compound	space group	functional	mean Bader charge (Ti) [e]	mean Bader charge (Pd) [e]	mean Bader charge (Pt) [e]
TiPd2Pt3	Cmmm, orthorhombic	r2SCAN meta-GGA	1.69	-0.11	-0.49